[SevenNet-0 (machine-learned potential)] CoNiGeSi (Pmm2) (remark: doubtful: it relaxed to a cell whose proportions differ from the given one's by over 8%): cell volume = 48.91 Å³, number of formula units Z = 1, volume per atom = 12.23 Å³
[PBE] Pt8Ge3Si5 (Pm): cell volume = 254.5 Å³, number of atoms in the cell = 16
[SevenNet-l3i5 (machine-learned potential)] V7WCN5 (Amm2): unit cell volume (28 atoms) = 279.7 Å³
[r2SCAN0] Be4Si2O7(OH)2 (Cmc21): conventional cell volume = 597.0 Å³, number of atoms in the cell = 68
[PBEsol] PtCoGeSi (Pmn21): unit cell volume (8 atoms) = 110.5 Å³
[revTPSS] SnSb3 (I4/mmm): unit cell volume (8 atoms) = 227.7 Å³
[PET-OMat-S (machine-learned potential)] Ag3Ir2Co5 (P3m1): unit cell volume (Z = 1) = 137.8 Å³, volume per atom = 13.78 Å³
[PET-OMAD-S (machine-learned potential)] rock-salt LaTe (Fm-3m): conventional cell volume (8 atoms) = 260.8 Å³
[r2SCAN] Cr2PdPt5 (Pbam): unit cell volume (16 atoms) = 237.8 Å³
[HISS] Ti3Ir2NiGa2Al (Amm2): unit cell volume = 258.0 Å³, number of formula units Z = 2, volume per atom = 14.33 Å³
[PBE] Ga3AlO6 (R3): unit-cell volume (hexagonal axes, 30 atoms) = 292.5 Å³
[PET-OMat-S (machine-learned potential)] FePt4Co4 (I4/mmm): unit-cell volume = 237.7 Å³, number of formula units Z = 2
[r2SCAN+rVV10] vanadium oxydibromide (VOBr2) (Imm2): unit cell volume (Z = 2) = 169.2 Å³
[r2SCAN+rVV10] C5H4ClIN4O (P21/c): volume of the unit cell (Z = 4) = 786.6 Å³, volume per atom = 12.29 Å³
[r2SCAN] SrIn2 (Imma): volume of the unit cell = 358.7 Å³, number of atoms in the cell = 12
[r2SCAN+rVV10] PtGa2SiS6 (R-3m): unit cell volume (hexagonal axes) = 585.9 Å³, number of atoms in the cell = 30, volume per atom = 19.53 Å³
[r2SCAN+D4] A15 Mo3Ga (Pm-3n): conventional cell volume = 119.6 Å³, number of atoms in the cell = 8
[r2SCAN] TiNbGaAl (Pmmm): cell volume V (Z = 1) = 64.03 Å³
[PBEsol] Cs2MnHgF6 (Fm-3m): volume of the unit cell = 810.4 Å³, number of formula units Z = 4
[SevenNet-0 (machine-learned potential)] HfZr3O8 (I-42m): unit cell volume = 279.2 Å³, number of formula units Z = 2, volume per atom = 11.63 Å³
[SevenNet-0 (machine-learned potential)] MgZn5S6 (R3): cell volume (hexagonal axes) = 746.2 Å³, number of atoms in the cell = 36
[r2SCAN] WCo2Zn (Fm-3m): volume of the unit cell (Z = 4) = 197.1 Å³
[MACE-MPA-0 (machine-learned potential)] CaSn2Ge2O9 (C2): unit cell volume = 392.6 Å³, number of atoms in the cell = 28
[PET-OMat-S (machine-learned potential)] Ti2InN (R-3m): conventional cell volume (hexagonal axes) = 175.9 Å³, number of formula units Z = 3